Q: What does DFT (r2SCAN) give for tetragonal Sr₂Pb₂EuCu₃O₈(001) (P4/mmm) (terminated by half a plane of Cu over PbO)?
A: The outward displacement of the outermost Cu atoms relative to the slab centre is -0.93 Å.